zincblende MgSe (space group No. 216), +2.4% biaxial strain in (111), no Poisson relaxation by HSE06+BSE => RI at 589 nm (incl. excitons) 2.484; vs experiment: unstrained MgSe (halite type, Fm-3m): refractive index = 2.48 (at 589 nm)